Calculated properties

- AlCuLaSi2 (I-4m2, No. 119): DFT-PBEsol unit cell volume (Z = 2) 176.7 Å³
- Ba2AsF7 (P21/c): r2SCAN+rVV10 unit cell volume 659.2 Å³, number of atoms in the cell 40
- Cr2NiCu (P4/mmm): PET-OMat-S (machine-learned potential) unit cell volume (Z = 1) 45.42 Å³
- Mo2WNb2 (Cmcm, No. 63): DFT-r2SCAN unit cell volume (Z = 4) 330.6 Å³